DFT results

1. Mg2PdAl3 (R-3m): r2SCAN reflectance at 450 nm 70 %, reflectance at 550 nm 65 %, reflectance at 633 nm 68 %, reflectance at 650 nm 68 %
2. InGa2As3 (Cc): r2SCAN+rVV10 phonon free energy Fph(50 K) 31 meV/atom, phonon free energy Fph(100 K) 27 meV/atom, phonon free energy Fph(200 K) 7 meV/atom, phonon free energy Fph(298 K) -24 meV/atom, phonon free energy Fph(600 K) -160 meV/atom, phonon free energy Fph(1000 K) -400 meV/atom
3. Ta2O5(100) covered by Hf2Ge(112): r2SCAN+rVV10 minimum interfacial distance 2.05 Å, interfacial dipole shift -1.41 eV
4. Sc6NiRu5 (Immm): r2SCAN reflectance trough wavelength 450 nm, reflectance at the dip 38 %
5. MgCu2SbS4 (I-42m, #121): r2SCAN modulus of elasticity in shear 8.1 GPa, Young's modulus E 23.4 GPa, Poisson's ratio ν 0.44, density 3.91 g/cm³, hydrostatic bulk modulus 66.0 GPa, universal elastic anisotropy index 4.0
6. intermetallic Ca2Au2Al3 (C2/m, #12): r2SCAN imaginary part of the interband dielectric function at 0.5 eV 56, imaginary part of the interband dielectric function at 0.75 eV 38, imaginary part of the interband dielectric function at 1 eV 24, imaginary part of the interband dielectric function at 1.25 eV 24, imaginary part of the interband dielectric function at 1.5 eV 24, imaginary part of the interband dielectric function at 2 eV 17
7. Al2ScCON (R-3m, #166): r2SCAN electron effective mass mn* (density of states) 3.2 m_0, effective density of states in the conduction band at 300 K 1.4e+20 per cm³, energy separation to the next conduction band 0.12 eV, effective mass (holes) 0.59 m_0, hole density-of-states effective mass 1.7 m_0, Nv at 300 K 5.6e+19 per cm³
8. Ga4Be3Si3B2N12 (Pc, #7): HSE06 E_form -0.94 eV per atom
9. Y3Ga2SnGe (yttrium gallium tin germanide) (Cm, #8): r2SCAN cell parameter a 10.97 Å, unit cell dimension b 4.267 Å, cell length c 7.634 Å, density 6.052 g/cm³, mean nearest-neighbour (NN) spacing 2.744 Å, conventional unit-cell parameter β 113.4 deg
10. Pt4Cu3AgAs8 (platinum copper silver arsenide) (P-3m1, #164): MACE-MPA-0 (machine-learned potential) Voigt–Reuss–Hill shear modulus 24.51 GPa, isotropic Young's modulus in the Voigt–Reuss–Hill (VRH) scheme 67.91 GPa, stiffness matrix element C11 133.7 GPa, stiffness matrix element C12 90.31 GPa, stiffness matrix element C13 66.67 GPa, stiffness matrix element C33 173.6 GPa
11. Nb2Ta2CN (P3m1, #156), (11-20) surface, thickness t = 9.3 Å: r2SCAN+rVV10 surface energy 3.50 J m-2
12. Cu2HgSnSeS3 (Cm), holes: HSE06 + SOC S at carrier concentration 1e+18 cm⁻³ and T = 600 K 636 μV/K, S at carrier concentration 1e+19 cm⁻³ and T = 600 K 455 μV/K, S at carrier concentration 1e+20 cm⁻³ and T = 600 K 266 μV/K, S at carrier concentration 1e+21 cm⁻³ and T = 600 K 110 μV/K